DFT results

r2SCAN meta-GGA predicts that Al(SeO₄)F (C2/c, No. 15) has a single-crystal elastic constant C11 of 96.5 GPa, a single-crystal elastic constant C12 of 61.9 GPa, a single-crystal elastic constant C13 of 47.1 GPa, a single-crystal elastic constant C22 of 152 GPa, a single-crystal elastic constant C23 of 43.7 GPa and a single-crystal elastic constant C33 of 188 GPa.